Computed values

PBEsol run on ScTi₇Mo₂Al₆ (C2, no. 5) finished: atomic volume = 16 A^3/atom
r2SCAN run on Ti2Ni2Al (P4/mbm) finished: atomic volume = 14 A^3/atom
PBEsol run on Sn₄S₃Te (Amm2, no. 38), -0.8% biaxial strain in the (100) plane finished: atomic volume = 25 A^3/atom
r²SCAN+rVV10 run on RbTlZn₂Cl₆ (C2/c, no. 15) finished: atomic volume = 26 A^3/atom
HSE06 run on CaNiAlSi2 (I-4m2) finished: atomic volume = 16 A^3/atom
r2SCAN run on Y2NbB6 (P6/mmm) finished: atomic volume = 11 A^3/atom
r2SCAN run on Ba₂Ag₃Zn₂ (Cmcm, no. 63) finished: atomic volume = 27 A^3/atom
LDA run on Hf2AlN MAX phase (P63/mmc) finished: atomic volume = 15 A^3/atom
r2SCAN run on SrMgPt₂Ga (I4̄m2, no. 119) finished: atomic volume = 21 A^3/atom
r²SCAN+rVV10 run on Cs₃Rb₂TlCl₆ (C2/m, no. 12) finished: atomic volume = 38 A^3/atom
PBEsol run on InGa₂Al₃As₄Sb₂ (Cm, no. 8), +1.5% uniaxial strain along [100] finished: atomic volume = 26 A^3/atom
r2SCAN run on GaAl₂As₃ (Cc, no. 9) finished: atomic volume = 23 A^3/atom
PBEsol run on Sc₃ZrH₄S₂ (P3m1, no. 156) finished: atomic volume = 12 A^3/atom
r²SCAN+rVV10, at 300 K with vibrations run on kagome CsTi₃Bi₅ finished: atomic volume = 31 A^3/atom
PBEsol run on Mo₄Pd₃Pt₅ (C2, no. 5) finished: atomic volume = 15 A^3/atom
r²SCAN+rVV10 run on Rb₃ZnBr₅ (Pnma, no. 62) finished: atomic volume = 34 A^3/atom